Bi2Ba2RbO7 (I4mm, No. 107) by DFT (r2SCAN) -> cell volume (Z = 2) 412.1 Å³